[the RPA on parting layers (on PBEsol's orbitals, with r2SCAN+rVV10's spacing and relaxation)] Li2VO3(OH) (P2_1): ACFDT-RPA exfoliation energy E_exf = 25.8 meV/Å²